Simulation summary

[WC] Al2PAs [P-4m2], +1% biaxial strain in the (001) plane: electron effective mass = 0.29 m_e
[DFT (r2SCAN)] CaYCo2O6 [Imm2]: density = 5.62 g/cm³, energy above competing phases = 79 meV/atom, cohesive energy = 5.53 eV/atom